Calculated properties

Ca₂PtO₄ in Cmmm was studied in HSE, where its unit cell volume (14 atoms) equals 202.3 Å³. V₂Ga₃ in P1̄ was studied in PET-MAD-S 1.6 (machine-learned potential), where its volume of the conventional unit cell equals 71.27 Å³, its number of formula units Z equals 1 and its volume per atom equals 14.25 Å³. Within DFT-LDA, BaSrZr₂O₆ in Fm3̄m is found to have a unit cell volume of 560.3 Å³ and a number of formula units Z of 4. Cd₃Zn₄Se₇ in R3m was studied in SevenNet-l3i5 (machine-learned potential), where its conventional cell volume (hexagonal axes) equals 1103 Å³ and its number of formula units Z equals 3. Zr₆Zn₇ in R3̄m was studied in GGA-PBEsol, where its volume of the conventional unit cell (hexagonal axes, 39 atoms) equals 669.6 Å³. Within MACE-MPA-0 (machine-learned potential), GeTiO4 in P63mc is found to have a volume of the unit cell of 276.9 Å³ and a number of formula units Z of 2. Ta₂RuAl₃ in P6₃/mmc was studied in r²SCAN, where its unit cell volume (12 atoms) equals 183.1 Å³. Within r²SCAN, Eu₂MgH₆ in P3̄m1 is found to have a volume of the unit cell of 101.2 Å³ and a number of atoms in the cell of 9. Within GGA-PBEsol, NbSi₃C₄ in R3m is found to have a unit-cell volume (hexagonal axes) of 269.8 Å³, a number of formula units Z of 3 and a volume per atom of 11.24 Å³. Within r²SCAN, Zr₃₆AuGe₁₇N₁₈ in P6̄m2 is found to have a conventional cell volume (72 atoms) of 1146 Å³. Within r²SCAN, Sr2Pd4SnGe3 in P-4m2 is found to have a unit cell volume of 205.7 Å³, a number of atoms in the cell of 10 and a volume per atom of 20.57 Å³. Within PET-OMat-S+D3(BJ) (machine-learned potential), Mg₄BiPN₆ in Cm is found to have a unit cell volume of 302.8 Å³ and a number of formula units Z of 2. In₅Ga₂PAs₆ in R3m was studied in PET-OMAD-S (machine-learned potential), where its conventional cell volume (hexagonal axes) equals 1104 Å³ and its number of atoms in the cell equals 42. Within r2SCAN+rVV10, HoCrO₄Cl in C2/m is found to have a unit cell volume (28 atoms) of 435.1 Å³. Within r²SCAN, Ti₄Mn₃Ru in Pmmm is found to have a unit cell volume of 111.8 Å³ and a number of atoms in the cell of 8. Sr2Si5N8 in Cc was studied in r2SCAN+rVV10, where its unit cell volume (Z = 4) equals 744.0 Å³ and its volume per atom equals 12.40 Å³. Ca₅Al₆V₄O₂₄ in C2 was studied in HSE, where its unit cell volume equals 969.5 Å³ and its number of formula units Z equals 2. Cd₂ZnS₃ in P3m1 was studied in PET-OMAD-S (machine-learned potential), where its volume of the conventional unit cell (Z = 1) equals 137.0 Å³. Within r2SCAN+rVV10, Cr2InAs3 in Pmn21 is found to have a volume of the unit cell (72 atoms) of 1454 Å³ and a volume per atom of 20.19 Å³. B20 NiSi in P2₁3 was studied in CHGNet 0.3.0 (machine-learned potential), where its cell volume (8 atoms) equals 91.87 Å³. NaNiO₂ in Pna2₁ was studied in HSE, where its volume of the unit cell (Z = 4) equals 209.3 Å³. Within GGA-PBEsol, AgHBr₂ in I4/mcm is found to have a cell volume V (Z = 4) of 312.1 Å³. Within r²SCAN, LiLa₂OsO₆ in R3̄ is found to have a cell volume (hexagonal axes, Z = 3) of 366.9 Å³. fluorite ZrO₂ was studied in DFT-LDA, where its volume of the conventional unit cell (Z = 4) equals 126.9 Å³.